Computed values

According to PBEsol, Al₃Fe₆HfZr₂ [Immm, orthorhombic] has an average nearest-neighbor distance around Zr (CN = 8) of 2.586 Å.